DFT results

We ran r²SCAN+rVV10 on Rb4Pm3HoS8 (space group R-3m) and found that its cell volume (hexagonal axes, 48 atoms) is 1348 Å³.
When Ba2IrO4 (space group I4/mmm) is calculated with LDA, the conventional cell volume is 205.1 Å³ and the number of atoms in the cell is 14.
We ran LDA on TiZr3O8 (space group Pmm2) and found that its unit-cell volume is 126.1 Å³ and its number of formula units Z is 1.
We ran PBE on Fe2As (space group P-62m) and found that its unit-cell volume (Z = 3) is 113.2 Å³ and its volume per atom is 12.58 Å³.
We ran r²SCAN+rVV10 on Te8Se (space group C2) and found that its cell volume V (18 atoms) is 607.7 Å³ and its volume per atom is 33.76 Å³.
We ran r²SCAN+rVV10 on Na2TiSb2Se6 (space group C2/m) and found that its unit cell volume (22 atoms) is 560.1 Å³.
We ran r²SCAN on LiCuGa2Se4 (space group I-42m) and found that its volume of the unit cell is 357.0 Å³ and its number of atoms in the cell is 16.
We ran PET-MAD-S 1.6 (machine-learned potential) on In5AlSb6 (space group P-4m2) and found that its volume of the unit cell (Z = 1) is 407.9 Å³ and its volume per atom is 33.99 Å³.